CsSrTaS4 (space group No. 11) by r2SCAN+rVV10 -> calculated Eg 2.9 eV
HfTaNbWSi2 (space group No. 8) by HSE -> calculated Eg 0.0 eV